DFT results

formula; space group; system; method; result
tetragonal SnCoRh2; I4/mmm, #139; -; PBEsol; "density of electronic states g(E) within roughly 0.2 eV on either side of the Fermi level 1.020 states/eV per atom; average vF 2.626 10⁵ m/s; spin polarisation of the electronic states near the Fermi level -51.09 %; largest local spin magnetic moment μ_spin 1.703 Bohr magnetons; magnetocrystalline anisotropy K per atom (K > 0 for an easy axis) -0.135 meV atom⁻¹; magnetocrystalline anisotropy energy density (positive for an easy axis) -1.514 MJ/m³"
trigonal Ni2LaSrAs2; P-3m1, #164; -; r2SCAN; "Vzz at the As nucleus -4.77 ×10²¹ V/m²; As-site field-gradient asymmetry parameter 0.00; size of the As NMR quadrupolar coupling CQ 35.9 MHz; highest NQR transition frequency for As 17.9 MHz"
V2Mn3CoGa2; R3m; -; r2SCAN; "magnetisation μ0M 0.84 T; P(EF) 12 %"
orthorhombic GaO; Pbca, #61; gap: G0W0, wavelength: 589, thickness: 500; r2SCAN with independent particles and G0W0's gap, at long wavelengths; "n(0) (IPA) 1.93; long-wavelength birefringence in the independent-particle approximation 0.111"